DFT results

[AM05] Ca2Pt3Zn (R-3m): volume of the conventional unit cell (hexagonal axes) = 323.9 Å³, number of atoms in the cell = 18, volume per atom = 18.00 Å³
[HSE06] CsGdCdSe3 (Cmcm): cell volume (24 atoms) = 791.0 Å³
[r2SCAN] BaSrCu4 (P6/mmm): conventional cell volume = 138.8 Å³, number of formula units Z = 1, volume per atom = 23.14 Å³
[r2SCAN] CrRhGe (P-62m): unit-cell volume = 133.6 Å³, number of atoms in the cell = 9
[HSEsol] RhPd2Sn (P4/mmm): cell volume = 60.60 Å³, number of atoms in the cell = 4, volume per atom = 15.15 Å³
[PBEsol] lithiophilite (lithium manganese phosphate) (remark: not the ground state): cell volume = 298.0 Å³, number of formula units Z = 4
[r2SCAN+D3(BJ)-ATM] SrCaTi2O6 (I-42m): volume of the conventional unit cell = 229.4 Å³, number of formula units Z = 2
[PBE+D3] alpha-InCl (P213): unit-cell volume (Z = 32) = 1834 Å³
[PBE] Ge4Te3Se (R3m): volume of the unit cell (hexagonal axes) = 670.9 Å³, number of formula units Z = 3, volume per atom = 27.96 Å³
[r2SCAN] Sr2Ir4GeAs3 (P-4m2): unit-cell volume = 186.5 Å³, number of formula units Z = 1
[MACE-MPA-0 (a learned potential that was trained on PBE), at its own relaxed structure and not DFT's] Fe2P-type Pt2Ge (P-62m): unit cell volume (Z = 3) = 141.5 Å³
[r2SCAN+rVV10] LiErIn2Cl6 (P21/c): cell volume (Z = 2) = 514.6 Å³, volume per atom = 25.73 Å³
[r2SCAN+rVV10] ZrCu2As2 (P-3m1): volume of the unit cell = 84.60 Å³, number of formula units Z = 1
[r2SCAN+U] KMnVO4 (P21/c): cell volume V (28 atoms) = 456.7 Å³
[r2SCAN+U] RbPu(AsO4)2 (C2/m): unit cell volume = 435.6 Å³, number of atoms in the cell = 24
[r2SCAN] L12 MnPt3 (Pm-3m): unit-cell volume = 59.76 Å³, number of atoms in the cell = 4
[r2SCAN] Hf3C2 (Fddd): unit cell volume (80 atoms) = 1194 Å³
[MACE-MPA-0 (machine-learned potential)] Y6Ir4AgAu (I4/mmm): unit cell volume = 516.4 Å³, number of atoms in the cell = 24
[PBEsol] Ca3In2As4 (Pnnm): volume of the unit cell (18 atoms) = 452.1 Å³
[r2SCAN] HfTiNi2Cu2In2 (I-4): conventional cell volume (32 atoms) = 499.8 Å³
[SG4] CuAgSi4As6 (Cm): unit cell volume = 506.6 Å³, number of atoms in the cell = 24
[r2SCAN] Mn2TaAl (P4/mmm): volume of the unit cell = 57.96 Å³, number of formula units Z = 1, volume per atom = 14.49 Å³
[r2SCAN+rVV10] CdSeO3 (Pnma): conventional cell volume (20 atoms) = 267.6 Å³, volume per atom = 13.38 Å³
[r2SCAN] HfTi3Nb2N6 (P3m1): volume of the unit cell = 123.3 Å³, number of formula units Z = 1, volume per atom = 10.28 Å³